DFT results

compound & space group & method & remark & result \\
\hline
TiNi₃Si₂ & P6/mmm & r2SCAN & - & net magnetic moment 1.9 μB/formula unit \\
Nb₂NiSi₂ & P4/mbm & r2SCAN & - & magnetic moment 0.00 μB/formula unit \\
Ti₂TaNbC₄ & I4̄m2 & r2SCAN & - & total magnetic moment per formula unit 0.00 μB \\
TiH₄As₂O₉ & Iba2 & r2SCAN & - & total spin moment 0.00 μB/formula unit \\
VWO₄ & C2/m & r2SCAN+U & - & magnetic moment 0.00 μB per formula unit \\
Lu3NiO6 & Cmc21 & r2SCAN & - & net moment 3.0 μB/formula unit \\
Fe₅Co₂ & C2/m & PBEsol+SOC & - & magnetic moment 15.87 μB per formula unit \\
LuCu₆O₈I & Fm3̄m & r2SCAN+U & - & magnetic moment 4.0 μB/formula unit \\
MnCu & Pnma & r2SCAN & - & net magnetic moment 0.00 μB per formula unit \\
Ba₂VSbO₆ & Fm3̄m & LDA+U & another spin order may be lower & net moment per formula unit 2.0 μB \\
Pb₁₂Ti₁₁TcO₃₅F & Fmm2 & HSEsol & the magnetic order is undecided & magnetic moment 4.00 μB per formula unit \\
SmNi₂P₂ & Fmmm & HSEsol & - & magnetic moment 0.00 μB/formula unit \\
Mn₂ReN₃ & P6₃/mmc & PBE & - & net magnetic moment 0.00 μB per formula unit \\
MgZn₃Ti₄O₁₂ & R3 & r2SCAN & - & total magnetic moment per formula unit 0.00 μB \\
KGeH3 & R3m & r2SCAN & - & magnetic moment 0.00 μB per formula unit \\
Ba₂CuSbF₂ & P6₃/mmc & r2SCAN & - & net magnetic moment 0.00 μB per formula unit \\
AgNi3O2F6 & P2/m & r2SCAN+U & the magnetic order is undecided & magnetic moment per formula unit 0.00 μB \\
VNbO₄ & Pmma & r2SCAN & another spin order may be lower & total magnetic moment per formula unit 2.00 μB \\
YSeBr & Pmmn & r2SCAN+rVV10 & - & net moment per formula unit 0.00 μB \\
Y₇O₆F₉ & P2/c & r2SCAN & - & total magnetic moment per formula unit 0.00 μB \\
chalcopyrite AgAlSe2 & I-42d & r2SCAN & - & magnetic moment 0.00 μB/formula unit \\
OsMo₇Se₁₆ & P1 & r2SCAN+rVV10 & - & magnetic moment per formula unit 0.00 μB \\
LuMnNi₄ & F4̄3m & r2SCAN & - & magnetic moment 5.5 μB per formula unit \\
SnGeO3 & C2/m & r2SCAN & - & magnetic moment 0.00 μB/formula unit \\